[PBE] LaEuNi2O6 in Pmc2_1: calculated density = 7.40 g/cc, energy relative to the most stable decomposition products = -14 meV atom⁻¹, crystal binding energy relative to isolated atoms = 5.43 eV/atom, Fermi-level density of states = 0.83 per eV per atom